PBEsol gives PbInN (space group P4/nmm) a conventional cell volume (6 atoms) of 119.0 Å³. MACE-MPA-0 (machine-learned potential) gives TaNbMo2P4 (space group No. 38) a volume of the conventional unit cell of 237.1 Å³ and a number of formula units Z of 2. r2SCAN gives vanadium antimonate (space group No. 9) a unit cell volume of 299.0 Å³ and a number of atoms in the cell of 24. r2SCAN gives Sr3IrAsH5 (space group No. 174) a conventional cell volume (20 atoms) of 330.4 Å³ and a volume per atom of 16.52 Å³. PBE predicts that LaMn2Rh (space group No. 40) has a unit cell volume (48 atoms) of 887.0 Å³. PBEsol predicts that Fe5Co4Si3 (space group No. 44) has a volume of the unit cell of 255.3 Å³ and a number of formula units Z of 2. r2SCAN+rVV10 gives NiBi3 (space group Pnma) a volume of the conventional unit cell (Z = 4) of 417.8 Å³. rigid-ion Morse (force field) predicts that monocalcium aluminate (space group No. 11) has a unit-cell volume (14 atoms) of 143.5 Å³. PBEsol gives InAlO3 (space group R3m) a unit cell volume (hexagonal axes, 15 atoms) of 163.9 Å³. r2SCAN+rVV10 gives CsCl-type Mg0.5Hg0.5 a volume of the conventional unit cell of 40.38 Å³, a number of atoms in the cell of 2 and a volume per atom of 20.19 Å³. HSE06 predicts that TlKF2 (space group No. 166) has a unit cell volume (hexagonal axes, 12 atoms) of 251.4 Å³. r2SCANh predicts that CaZn2N2 (space group No. 164) has a volume of the unit cell of 61.05 Å³ and a number of formula units Z of 1.